Calculated properties

Ca2ZrO4 (Pbam), interstitial O, in the growth that favours it most / r²SCAN with HSE06 band edges (remark: further charges may be stable) / defect formation energy of the +1 charge state for E$_F$ at the valence band edge 0.97 eV / defect formation energy of the 0 charge state for E$_F$ at the valence band edge 2.00 eV / defect formation energy of the -1 charge state for E$_F$ at the valence band edge 4.22 eV / defect formation energy of the -2 charge state for E$_F$ at the valence band edge 6.48 eV
barium scandium oxide (Ba$_3$Sc$_4$O$_9$) (R-3m, No. 166), interstitial hydrogen atom, growth conditions giving the lowest defect formation energy / r²SCAN with HSE06 band edges / defect formation energy of the +1 charge state for E$_F$ at the valence band edge -1.35 eV / defect formation energy of the -1 charge state for E$_F$ at the valence band edge 4.66 eV
indium gallium antimonide (InGa$_2$Sb$_3$) (Cc, No. 9), carbon-on-antimony substitution, 4a (0.37, 0.41, 0.11), allowed μ$_i$ giving the lowest defect ΔH$_f$ / r²SCAN+rVV10 with HSE06 band edges / defect formation energy of the 0 charge state for E$_F$ at the valence band edge 2.41 eV / defect formation energy of the -1 charge state for E$_F$ at the valence band edge 2.42 eV
chalcopyrite CuGaSe$_2$, thulium-on-copper substitution, growth conditions giving the lowest defect formation energy / r²SCAN with HSE06 band edges (remark: further charges may be stable) / defect formation energy of the +2 charge state for E$_F$ at the valence band edge 1.04 eV / defect formation energy of the +1 charge state for E$_F$ at the valence band edge 2.35 eV / defect formation energy of the 0 charge state for E$_F$ at the valence band edge 3.66 eV
Sb$_4$Se$_3$S$_3$ (Pmc2$_1$, No. 26), selenium-on-antimony antisite defect, 2b position, fractional coordinates 0.5, 0.21, 0.62, optimal growth conditions for forming the defect / r²SCAN+rVV10 with HSE06 band edges / defect formation energy of the +1 charge state for E$_F$ at the valence band edge 0.12 eV / defect formation energy of the 0 charge state for E$_F$ at the valence band edge 1.03 eV / defect formation energy of the -1 charge state for E$_F$ at the valence band edge 1.68 eV
zinc blende InP (F-43m, No. 216), sulfur-on-phosphorus substitution, growth conditions giving the lowest defect formation energy / r²SCAN+rVV10 with HSE06 band edges (remark: further charges may be stable) / defect formation energy of the +1 charge state for E$_F$ at the valence band edge -0.72 eV / defect formation energy of the 0 charge state for E$_F$ at the valence band edge 0.69 eV
C$_6$H$_4$CsNO$_3$ (P2$_1$/c, No. 14), missing nitrogen atom, in equilibrium with the competing phases the host would decompose into / r²SCAN+rVV10 with HSE06 band edges / defect formation energy of the +1 charge state for E$_F$ at the valence band edge 0.91 eV / defect formation energy of the 0 charge state for E$_F$ at the valence band edge 2.07 eV / defect formation energy of the -1 charge state for E$_F$ at the valence band edge 4.84 eV
Sr4Hf3SnO12 (P-1), La on Sr's site, site 2i at 0.5 0.03 0.25, in the growth that favours it most / r²SCAN with HSE06 band edges / defect formation energy of the +1 charge state for E$_F$ at the valence band edge -3.20 eV / defect formation energy of the -1 charge state for E$_F$ at the valence band edge 7.14 eV
hexagonal GaTe, bromine-on-tellurium substitution, growth conditions giving the lowest defect formation energy / r²SCAN+rVV10 with HSE06 band edges / defect formation energy of the +1 charge state for E$_F$ at the valence band edge 0.65 eV / defect formation energy of the 0 charge state for E$_F$ at the valence band edge 1.46 eV / defect formation energy of the -1 charge state for E$_F$ at the valence band edge 1.93 eV
C$_6$H$_5$Cl$_2$NaO$_4$S (P2$_1$/c, No. 14), missing hydrogen atom, defect on 4e at 0.26, 0.67, 0.75, at the chemical potentials of the phases the host would decompose to / r²SCAN+rVV10 with HSE06 band edges / defect formation energy of the 0 charge state for E$_F$ at the valence band edge 2.14 eV / defect formation energy of the -1 charge state for E$_F$ at the valence band edge 5.36 eV
Li$_6$Ho(BO$_3$)$_3$ (P2$_1$/c, No. 14), magnesium-on-lithium substitution, 4e (0.22, 0.21, 0.87), under optimal growth conditions for forming this defect / r²SCAN with HSE06 band edges / defect formation energy of the +1 charge state for E$_F$ at the valence band edge -3.43 eV / defect formation energy of the -1 charge state for E$_F$ at the valence band edge 8.07 eV
Ba$_2$Ho(BO$_3$)$_2$Cl (P2$_1$/m, No. 11), silicon-on-boron substitution, 2e (0.62, 0.25, 0.27), under optimal growth conditions for forming this defect / r²SCAN with HSE06 band edges / defect formation energy of the +1 charge state for E$_F$ at the valence band edge -2.07 eV / defect formation energy of the 0 charge state for E$_F$ at the valence band edge 2.22 eV / defect formation energy of the -1 charge state for E$_F$ at the valence band edge 6.58 eV
zinc tin oxide (Zn$_2$SnO$_4$) (Cmmm, No. 65), nitrogen-on-oxygen substitution, 4g site at (0.25, 0, 0), under growth conditions most favorable to the defect / r²SCAN with HSE06 band edges (remark: further charges may be stable) / defect formation energy of the 0 charge state for E$_F$ at the valence band edge 3.06 eV / defect formation energy of the -1 charge state for E$_F$ at the valence band edge 4.12 eV
zinc blende GeSi (F-43m, No. 216), tungsten-on-germanium substitution, growth conditions giving the lowest defect formation energy / r²SCAN with HSE06 band edges (remark: further charges may be stable) / defect formation energy of the 0 charge state for E$_F$ at the valence band edge 4.40 eV / defect formation energy of the -1 charge state for E$_F$ at the valence band edge 5.16 eV / defect formation energy of the -2 charge state for E$_F$ at the valence band edge 6.21 eV
BaSi2-type BaGe$_2$, interstitial hydrogen atom, growth conditions giving the lowest defect formation energy / r²SCAN with HSE06 band edges / defect formation energy of the +1 charge state for E$_F$ at the valence band edge 0.89 eV / defect formation energy of the 0 charge state for E$_F$ at the valence band edge 1.69 eV / defect formation energy of the -1 charge state for E$_F$ at the valence band edge 2.01 eV
Ba-Sn compound Ba$_2$Sn (Pnma, No. 62), strontium-on-barium substitution, 4c site at fractional coordinates (0.15, 0.25, 0.58), growth optimized for forming this defect / r²SCAN with HSE06 band edges / defect formation energy of the 0 charge state for E$_F$ at the valence band edge -0.02 eV
BaAl$_2$O(BO$_3$)$_2$ (R32, No. 155), oxygen self-interstitial, growth conditions giving the lowest defect formation energy / r²SCAN with HSE06 band edges / defect formation energy of the +2 charge state for E$_F$ at the valence band edge 1.95 eV / defect formation energy of the +1 charge state for E$_F$ at the valence band edge 1.41 eV / defect formation energy of the 0 charge state for E$_F$ at the valence band edge 2.29 eV / defect formation energy of the -1 charge state for E$_F$ at the valence band edge 5.35 eV / defect formation energy of the -2 charge state for E$_F$ at the valence band edge 8.92 eV
La10Se19 (P42/n), Br on Se's site, site 2a at 0.25 0.25 0.25, in the growth that favours it most / r²SCAN+rVV10 with HSE06 band edges / defect formation energy of the +1 charge state for E$_F$ at the valence band edge -0.38 eV / defect formation energy of the 0 charge state for E$_F$ at the valence band edge 0.66 eV
perovskite LaInO$_3$, indium self-interstitial, growth conditions giving the lowest defect formation energy / r²SCAN with HSE06 band edges (remark: further charges may be stable) / defect formation energy of the +3 charge state for E$_F$ at the valence band edge -3.03 eV / defect formation energy of the +1 charge state for E$_F$ at the valence band edge 3.07 eV
InGeS$_3$ (P-31m, No. 162), missing indium atom, growth conditions giving the lowest defect formation energy / r²SCAN+rVV10 with HSE06 band edges (remark: further charges may be stable) / defect formation energy of the +1 charge state for E$_F$ at the valence band edge 3.28 eV / defect formation energy of the 0 charge state for E$_F$ at the valence band edge 3.66 eV / defect formation energy of the -1 charge state for E$_F$ at the valence band edge 4.69 eV / defect formation energy of the -2 charge state for E$_F$ at the valence band edge 5.58 eV / defect formation energy of the -3 charge state for E$_F$ at the valence band edge 7.08 eV
Li$_2$Pt(IO$_3$)$_6$ (P3, No. 143), platinum-on-lithium antisite defect, Wyckoff position 1b (1/3, 2/3, 0.45), in equilibrium with the host's decomposition products / r²SCAN with HSE06 band edges (remark: further charges may be stable) / defect formation energy of the +3 charge state for E$_F$ at the valence band edge -2.25 eV / defect formation energy of the +2 charge state for E$_F$ at the valence band edge -0.81 eV / defect formation energy of the +1 charge state for E$_F$ at the valence band edge 0.75 eV
garnet-type Ca$_3$Zn$_3$Te$_2$O$_{12}$, interstitial hydrogen atom, growth conditions giving the lowest defect formation energy / r²SCAN with HSE06 band edges / defect formation energy of the +1 charge state for E$_F$ at the valence band edge -2.01 eV / defect formation energy of the -1 charge state for E$_F$ at the valence band edge 5.40 eV
Mg$_4$Se$_3$S (Pmn2$_1$, No. 31), missing sulfur atom, growth conditions giving the lowest defect formation energy / r²SCAN+rVV10 with HSE06 band edges (remark: further charges may be stable) / defect formation energy of the +2 charge state for E$_F$ at the valence band edge -2.61 eV / defect formation energy of the +1 charge state for E$_F$ at the valence band edge -0.59 eV / defect formation energy of the 0 charge state for E$_F$ at the valence band edge 1.33 eV / defect formation energy of the -1 charge state for E$_F$ at the valence band edge 5.30 eV / defect formation energy of the -2 charge state for E$_F$ at the valence band edge 9.96 eV
bismuth cobalt selenide (BiCoSe) (P2$_1$3, No. 198), nitrogen-on-selenium substitution, growth conditions giving the lowest defect formation energy / r²SCAN with HSE06 band edges / defect formation energy of the +1 charge state for E$_F$ at the valence band edge 3.37 eV / defect formation energy of the 0 charge state for E$_F$ at the valence band edge 4.16 eV